Formula	Symmetry	Functional	Result
monoclinic SnGeO4	P21/c	rigid-ion Morse (force field)	cell volume 127.4 Å³; number of atoms in the cell 12; volume per atom 10.62 Å³
trigonal Au5CuSn6	P-3m1	PET-OMat-S (machine-learned potential)	volume of the unit cell (12 atoms) 277.2 Å³; volume per atom 23.10 Å³
rhombohedral Ba2RhNi2	R-3m	PET-OMat-S (machine-learned potential)	cell volume V (hexagonal axes) 448.9 Å³; number of atoms in the cell 15
monoclinic ZrTiO4	P2/c	DFT (r2SCAN)	cell volume V (12 atoms) 154.3 Å³; volume per atom 12.86 Å³
trigonal K2FeS2F	P-3m1	DFT (r2SCAN)	volume of the conventional unit cell (12 atoms) 242.9 Å³
trigonal V6O	P-31m	DFT (r2SCAN)	unit cell volume 86.55 Å³; number of atoms in the cell 7
trigonal Ga2AlBP4	P3m1	r2SCAN+rVV10+SOC	cell volume V 144.5 Å³; number of formula units Z 1
orthorhombic Hf3SnO8	Amm2	SevenNet-0 (machine-learned potential)	unit-cell volume 275.8 Å³; number of formula units Z 2
Ba3Hg3Bi4	I-43d	DFT (PBE)	unit cell volume (40 atoms) 1399 Å³
ZnSbAs	P3m1	PET-OMAD-S (machine-learned potential)	cell volume V 63.18 Å³; number of atoms in the cell 3
rhombohedral CuO	R-3c	r2SCAN+U+rVV10	conventional cell volume (hexagonal axes) 457.6 Å³; number of formula units Z 18; volume per atom 12.71 Å³
tetragonal La2CoIr3B4C2	P42/mcm	MACE-MPA-0 (machine-learned potential)	unit cell volume (Z = 2) 306.6 Å³
monoclinic TlCdAsTe3	Pc	DFT (r2SCAN)	cell volume (12 atoms) 402.8 Å³; volume per atom 33.57 Å³
sodalite-type MgO	-	DFT-LDA	cell volume (12 atoms) 171.3 Å³
orthorhombic Ba2Cu3O5	Cmmm	DFT (r2SCAN)	cell volume 298.7 Å³; number of atoms in the cell 20
monoclinic Cu2ZnGeTe3S	Cm	hybrid DFT (HSE06)	unit-cell volume 401.8 Å³; number of atoms in the cell 16; volume per atom 25.11 Å³
monoclinic Ba5SrO6	C2/m	DFT (r2SCAN)	volume of the conventional unit cell (24 atoms) 494.2 Å³; volume per atom 20.59 Å³
GeSi4C5	I-4	hybrid DFT (HSE06)	cell volume 211.6 Å³; number of formula units Z 2
tetragonal CsAuF4	P4/mmm	DFT (PBEsol)	cell volume 119.0 Å³; number of atoms in the cell 6; volume per atom 19.83 Å³
BeGeAs2	R3m	PET-OMAD-S (machine-learned potential)	conventional cell volume (hexagonal axes, 12 atoms) 235.5 Å³; volume per atom 19.62 Å³
tetragonal TiTa2Au	P4/nmm	DFT (r2SCAN)	conventional cell volume 139.4 Å³; number of atoms in the cell 8; volume per atom 17.43 Å³
rhombohedral Ca2Pd4Zn13	R3m	DFT (r2SCAN)	unit cell volume (hexagonal axes, Z = 3) 899.5 Å³
monoclinic Cu2CdSiSe3S	Cm	r2SCAN+rVV10	unit cell volume 339.4 Å³; number of atoms in the cell 16
FeTi3O7	P-1	DFT (r2SCAN)	cell volume (Z = 2) 230.1 Å³